Simulation summary

Formula & Symmetry & Method & Result \\
\hline
Cr15 Dy2 Si2 & R-3m, No. 166 & GGA-PBE & unit cell volume (hexagonal axes) 774.1 Å³; number of atoms in the cell 57; volume per atom 13.58 Å³ \\
NaNCO & R3m & GGA-PBEsol & unit cell volume (hexagonal axes) 170.2 Å³; number of atoms in the cell 12; volume per atom 14.19 Å³ \\
WIrBeB3 & Pmc21 & r²SCAN & unit cell volume (12 atoms) 115.8 Å³ \\
KLi2Bi & Fm-3m & r²SCAN+rVV10 & conventional cell volume (16 atoms) 388.3 Å³ \\
O4 P1 Yb1 & I41/amd, No. 141 & vdW-DF3-opt2 & volume of the unit cell 282.5 Å³; number of atoms in the cell 24 \\
Hg3 Se1 Te2 & P3m1, No. 156 & PET-OMat-S+D3(BJ) (machine-learned potential) & volume of the unit cell 399.4 Å³; number of formula units Z 2 \\
Br2 Cd1 Cl2 K2 & I4/mmm, No. 139 & SOGGA & cell volume 432.3 Å³; number of formula units Z 2 \\
Al7 In1 N8 & Cmmm, No. 65 & GGA-PBEsol & volume of the conventional unit cell 283.8 Å³; number of atoms in the cell 32; volume per atom 8.870 Å³ \\
Ba2ZrPbO6 & P4/mmm & r²SCAN & unit cell volume (10 atoms) 152.8 Å³ \\
Sr4Sn2BiSbP4 & I4mm & PBE+D3(BJ) & conventional cell volume 690.0 Å³; number of atoms in the cell 24 \\
WVS2Se2 & P3m1 & PBE+D3(BJ) & unit-cell volume (6 atoms) 109.1 Å³ \\
3C-GaP & - & PBEsol+D3 & volume of the conventional unit cell (Z = 4) 162.5 Å³ \\
Ge1 Sb2 Sr1 Zn1 & Cmc21, No. 36 & r²SCAN & conventional cell volume (20 atoms) 556.7 Å³ \\
Bi2 Hg1 Sn1 & P4/mmm, No. 123 & r²SCAN+rVV10 & unit-cell volume 112.6 Å³; number of atoms in the cell 4; volume per atom 28.16 Å³ \\
Cl2 O4 S1 Sn1 & P4/n, No. 85 & r²SCAN+rVV10 & volume of the conventional unit cell (Z = 2) 343.4 Å³; volume per atom 21.46 Å³ \\
Mn1 P1 Rb1 & P4/nmm, No. 129 & r²SCAN+rVV10 & unit cell volume (Z = 2) 144.3 Å³; volume per atom 24.05 Å³ \\